When Nb$_3$Te [Pm-3n, cubic] (T = 300 K) is calculated with DFT-r2SCAN, the frequency below which heat is carried (50%) is 123 cm-1 and the frequency below which heat is carried (90%) is 196 cm-1.

We ran r²SCAN+U shifted to the HSE06 gap on ordered MgW$_{0.5}$Mo$_{0.5}$O$_3$ [P1, triclinic] and found that its refractive index at 589 nm (at 55° from b) is 2.33, its refractive index at 589 nm (at 16° from c) is 2.56 and its refractive index at 589 nm (at 51° from a) is 2.60.

When Ni$_2$AuSn$_4$ [R-3m, rhombohedral] is calculated with DFT-r2SCAN, the electrons per atom (filled shells, Ni 3d) is 8.9, the band centre from the Fermi level (filled shells, Ni 3d) is -2.16 eV, the electrons per atom (filled shells, Au 5d) is 9.6, the band centre from the Fermi level (filled shells, Au 5d) is -5.21 eV, the electrons per atom (filled shells, Sn 5s) is 1.5 and the band centre from the Fermi level (filled shells, Sn 5s) is -7.62 eV.

We ran r²SCAN+DMFT at 600 K with a fixed double counting, paramagnetic on Pd$_3$B [Pnma, orthorhombic] and found that its paramagnet's gap by DMFT is 0.0 eV and its mass enhancement by DMFT is 1.03. In the lab, it shows a band gap of 0 eV (metallic, no gap).

When a neutral N vacancy defect in Ba$_5$Ti$_2$N$_6$ [P-1, triclinic] (N-rich conditions) is calculated with DFT-r2SCAN, the formation energy is 3.3 eV.

We ran DFT-r2SCAN on Na(H$_3$PO$_4$)(HSO$_4$) [P2$_1$, monoclinic] and found that its powder d is 0.44 pm/V, its largest d with pump and harmonic polarised alike is 0.72 pm/V and its Miller ratio is 0.209 pm/V.

We ran DFT-PBEsol on SiGe$_4$C [Cm, monoclinic] and found that its bulk modulus is 94 GPa.

When Ag$_3$I$_2$Cl [P3m1, trigonal] is calculated with r²SCAN+rVV10, the formation energy is -0.3 eV/atom.

We ran DFT-r2SCAN on Cr$_5$B$_2$P [I4/mcm, tetragonal] and found that its plasma frequency is 2.81 eV, its rms Fermi velocity is 2.18 ×10⁵ m/s, its resistivity times mean free path is 14.8 ×10⁻¹⁶ Ω m², its lowest plasma frequency is 2.70 eV, its highest plasma frequency is 2.86 eV and its resistivity times mean free path along best axis is 14.4 ×10⁻¹⁶ Ω m².

We ran MACE-MPA-0 (machine-learned potential) on CuCoNiSn$_2$ [P3m1, trigonal] and found that its formation energy is 0.0 eV/atom.

When MgZnNiF$_6$ [P-31c, trigonal] is calculated with r²SCAN+U, the mean on site force constant (Mg) is 203 N/m, the mean on site force constant (Zn) is 188 N/m, the mean on site force constant (Ni) is 204 N/m and the mean on site force constant (F) is 122 N/m.

We ran DFT-r2SCAN on Ba3Mg3AsP2H3 [R3] and found that its formation energy is -1.0 eV/atom.

We ran r²SCAN with HSE06 band edges on a W$_2$B/Si(111) Schottky junction (remark: this method failed its lab check) and found that its electron barrier is 0.47 eV and its hole barrier is 0.65 eV.

We ran DFT-r2SCAN on TiTa2Si2 [P4/mbm] and found that its quadrupole coupling size (Ta) is 318 MHz, its highest NQR line (Ta) is 67.4 MHz, its field gradient Vzz (Si) is 1.28 ×10²¹ V/m² and its field gradient's asymmetry (Si) is 0.27.

We ran r²SCAN+rVV10 on LiGeF$_3$ [R3m, rhombohedral] and found that its volume is 13 Å³/atom.

When monoclinic MgLaAu₂Zn₂ [C2/m, No. 12] is calculated with r²SCAN+SOC, the volume is 20 Å³/atom.

We ran r²SCAN+rVV10 on CuIn3Sb2Te2 [P-4m2] (at 300 K) and found that its lattice thermal conductivity is 6.9 W/(m K), its isotopically pure lattice thermal conductivity is 7.0 W/(m K), its lattice thermal conductivity in 100 nm grains is 3.3 W/(m K), its lattice thermal diffusivity is 5.5 mm²/s, its isochoric heat capacity is 1.25 MJ/(m³ K) and its heat capacity weighted anharmonic linewidth percent of frequency is 1.3.

When SrMg$_4$Zn [Pmma, orthorhombic] is calculated with DFT-r2SCAN, the states at the Fermi level is 0.45 per eV per atom.

When In$_5$NAs$_4$ [Imm2, orthorhombic] is calculated with GFN1-xTB (tight binding), the volume is 25 Å³/atom.

When Sc$_3$HfZr$_2$P$_6$ [C2/m, monoclinic] is calculated with DFT-PBEsol, the lowest optical phonon at the zone centre (negative if imaginary) is 106.8 cm⁻¹.

When a substitutional La impurity at the Ti site in Ti$_3$Ni$_4$ [R-3, rhombohedral] (on 1 of 12 sublattice sites) is calculated with DFT-HSE06, the substitution energy is 1.2 eV.

When CaLa$_2$YAs$_4$ [P2/m, monoclinic] is calculated with r²SCAN+rVV10, the states at the Fermi level per eV per atom of its element (Ca 3d) is 0.31, the states at the Fermi level per eV per atom of its element (La 5d) is 0.20, the states at the Fermi level per eV per atom of its element (La 4f) is 0.12, the states at the Fermi level per eV per atom of its element (Y 4d) is 0.18, the states at the Fermi level per eV per atom of its element (As 4s) is 0.003 and the states at the Fermi level per eV per atom of its element (As 4p) is 0.90.

When bcc SF$_6$ [Im-3m, cubic] is calculated with optB86b-vdW, the formation energy is -1.8 eV/atom.

When a lithium atom occupying a zinc lattice site in tetragonal Zn₂AsBr [I4̄2d, No. 122] is calculated with r²SCAN+rVV10, against HSE06's band edges, the defect's acceptor level, above the valence-band top is 0.92 eV and the defect's deepest level, from the nearer band edge is 0.92 eV.

When LaMoN$_2$ [P4/mmm, tetragonal] is calculated with DFT (LDA), the density of states within about 0.2 eV of the Fermi level is 0.330 states/eV per atom and the mean Fermi velocity is 6.575 10⁵ m/s.

We ran r²SCAN+U+rVV10 on NiH$_2$P$_2$O$_6$·6H$_2$O [P2$_1$/c, monoclinic] and found that its calculated least direct gap is 5.31 eV.

When PdPtAuIn [F-43m, cubic] is calculated with DFT-r2SCAN, the states at the Fermi level is 0.37 per eV per atom.

We ran HSE06 + SOC on In0.3125Ga0.6875As/In0.25Al0.3125Ga0.4375As on GaAs0.8125Sb0.1875(001) and found that its electron barrier from the first layer into the second is 0.379 eV, its hole barrier from the first layer into the second is 0.182 eV, its calculated first layer's gap is 0.827 eV and its calculated second layer's gap is 1.387 eV.

We ran r²SCAN+rVV10 on a (131) slab of PbS [Cmcm, orthorhombic] (outermost layer Pb, subsurface S, from the bulk band edges) and found that its surface electron affinity is 3.6 eV. In experiments on PbS (Fm-3m), the surface electron affinity is 4.6 eV (300 K).

We ran DFT-r2SCAN on Bi$_8$CoIn$_3$Nb$_4$O$_{28}$ [P2, monoclinic] and found that its shear modulus is 48 GPa and its Young's modulus is 125 GPa.

When Fe substituting for Co in CoPd5 [R32] (1 in 4) is calculated with DFT-PBEsol, the lattice constant a is 4.693 Å, the lattice constant c is 13.32 Å, the mean distance from the doped site to its 12 nearest neighbours is 2.713 Å and the change in volume per atom is 0.280 %.

We ran r²SCAN+rVV10 on AuGaTe2 [Ibam] and found that its formation energy is -0.3 eV/atom.